{"compound": "HgZn2Se3", "space_group": "Cc", "system": "holes", "method": "r2SCAN with spin–orbit coupling", "remark": "The undoped crystal's own electrons and holes change the coefficient by 10 μV/K or more up to 10¹⁸ per cm³ at 900 K, and the second set's often at heavier doping and lower temperature too. Those values hang on the gap, and on giving electrons and holes the same relaxation time. r2SCAN usually makes a gap too narrow. HSE06 gives these bands a gap of 1.32 eV", "Seebeck coefficient at 600 K (doping 1e+18 per cm³) [μV/K]": 601, "Seebeck coefficient at 600 K (doping 1e+19 per cm³) [μV/K]": 405, "Seebeck coefficient at 600 K (doping 1e+20 per cm³) [μV/K]": 220, "Seebeck coefficient at 600 K (doping 1e+21 per cm³) [μV/K]": 93}
{"compound": "NiTaTe₂", "space_group": "Pmna, orthorhombic", "method": "HSE06 hybrid DFT", "calculated band gap with spin-orbit coupling [eV]": 0.00}
{"compound": "AuAgF₄", "space_group": "Fddd, orthorhombic", "method": "r2SCAN meta-GGA", "electron mass (along a) [m_e]": 3.6, "electron mass (along c) [m_e]": 5.2, "electron mass (along b) [m_e]": 15}
{"compound": "InBiTe(011̄3) slab", "space_group": "P3̄m1, trigonal", "method": "the study of adsorption in HSE06+D4 (starting from r2SCAN+rVV10's structures)", "adsorption energy of O by HSE06+D4 [eV]": 0.77, "adsorption energy of S by HSE06+D4 [eV]": -0.28, "adsorption energy of O less that of S by HSE06+D4 [eV]": 1.043}
{"compound": "Sr₂N₂Br", "space_group": "C2/c, monoclinic", "method": "r2SCAN meta-GGA", "electron density of states mass [m_e]": 2.5, "effective density of conduction states at 300 K [per cm³]": 1e+20, "distance to the next conduction band of its spin [eV]": 0.06, "hole mass [m_e]": 4.5, "hole density of states mass [m_e]": 5.9, "effective density of valence states at 300 K [per cm³]": 3.6e+20}
{"compound": "CaBaSi", "space_group": "Pnma, orthorhombic", "method": "r2SCAN with spin–orbit coupling", "remark": "The undoped crystal's own electrons and holes change the coefficient by 10 μV/K or more up to 10¹⁹ per cm³ at 600 K and up to 10²⁰ at 900 K, and the second set's often at heavier doping and lower temperature too. Those values, of which some even have their sign reversed, hang on the gap, and on giving electrons and holes the same relaxation time. r2SCAN usually makes a gap too narrow. HSE06 gives these bands a gap of 0.68 eV", "undoped conductivity over relaxation time (a, 300 K) [×10¹⁸ per Ω m s]": 0.00022, "undoped conductivity over relaxation time (a, 600 K) [×10¹⁸ per Ω m s]": 0.047, "undoped conductivity over relaxation time (a, 900 K) [×10¹⁸ per Ω m s]": 0.35, "undoped conductivity over relaxation time (b, 300 K) [×10¹⁸ per Ω m s]": 0.00056, "undoped conductivity over relaxation time (b, 600 K) [×10¹⁸ per Ω m s]": 0.11, "undoped conductivity over relaxation time (b, 900 K) [×10¹⁸ per Ω m s]": 0.84}
{"compound": "CrW₃P₆O₂₄", "space_group": "P1, triclinic", "method": "r2SCAN+U", "mean electron effective mass [m_e]": 4.50}
{"compound": "PaTl₂F₇", "space_group": "C2/c, monoclinic", "method": "r2SCAN meta-GGA", "hole mass (along b) [m_e]": 1.5, "hole mass (at 19° from the normal to the ab plane) [m_e]": 1.7, "hole mass (at 19° from a) [m_e]": 4.5}
{"compound": "Sm₃CeK₃S₈", "space_group": "R3̄m, rhombohedral", "method": "r2SCAN+rVV10", "remark": "4f levels left out", "calculated least direct gap [eV]": 1.49}
{"compound": "RbAuH4", "space_group": "C2/c", "method": "r2SCAN meta-GGA", "rms displacement at 298 K (H, a) [Å]": 0.229, "rms displacement at 298 K (H, b) [Å]": 0.259, "rms displacement at 298 K (H, c) [Å]": 0.311}
{"compound": "PdAuSnSb", "space_group": "P3m1", "system": "(11-20) surface, 6.3 Å film", "method": "DFT-LDA", "remark": "doubtful: it includes the strain energy of another functional's geometry", "surface energy [J/m2]": 0.98}
{"compound": "Mg2ZnTe3", "space_group": "Cc", "method": "the Wannier-Mott model (on r2SCAN's masses and permittivity)", "remark": "by the Wannier-Mott model", "calculated binding energy of the exciton that the optical gap counts [eV]": 0.05}
{"compound": "Bi₂Zr₂Hf₃", "space_group": "C2/m, monoclinic", "method": "r2SCAN meta-GGA", "electrons per atom (filled shells, Hf 5d)": 3.0, "band centre from the Fermi level (filled shells, Hf 5d) [eV]": -1.65, "electrons per atom (filled shells, Zr 4d)": 3.2, "band centre from the Fermi level (filled shells, Zr 4d) [eV]": -1.42, "electrons per atom (filled shells, Bi 6s)": 1.6, "band centre from the Fermi level (filled shells, Bi 6s) [eV]": -11.81}
{"compound": "MoVHf₃C₅", "space_group": "Cm, monoclinic", "method": "HSE06 hybrid DFT", "calculated band gap [eV]": 0.00}
{"compound": "dolomite CaMgC₂O₆", "space_group": "R3̄, rhombohedral", "method": "HSE06 hybrid DFT", "calculated band gap [eV]": 7.21}
{"compound": "In₅Te₃", "space_group": "Cmcm, orthorhombic", "method": "r2SCAN+rVV10", "volume [Å³/atom]": 29.6}